## fcc Ag (100)/orthorhombic SrRuO₃ (010) interface
r²SCAN+rVV10 results
interfacial work of separation: 1.72 J m⁻²
d_min (film–substrate): 2.28 Å
junction contact potential: -0.43 eV

## tetragonal V₈N (100)/tetragonal CuGaTe₂ (110) interface
r²SCAN+rVV10 results
remark: this method failed a lab check: work of separation
interfacial work of separation: 2.61 J m⁻²

## tetragonal HfSiS (001)/B2 HoRh (110) interface
r²SCAN+rVV10 results
interfacial work of separation: 1.60 J m⁻²
d_min (film–substrate): 2.48 Å
junction contact potential: 1.01 eV

## rhombohedral Bi₂Te₂Se (0001)/orthorhombic Ta₃N₅ (001) interface
r²SCAN+rVV10 results
interfacial work of separation: 0.56 J m⁻²
d_min (film–substrate): 2.97 Å